Computed values

DFT (r2SCAN) gives GaIr3W2 in P4/mmm, No. 123 a unit cell volume (Z = 1) of 87.12 Å³.

HSE06+D3 gives Sc2Se2Te in Immm, No. 71 a cell volume of 251.8 Å³ and a number of formula units Z of 2.